Computed values

Experiment gives MnPtSn (F-43m) a saturation moment per atom of 1.17 μB (C1b). With r2SCAN+SOC, we obtain for C1b MnPtSn a spin magnetisation of 0.77 T.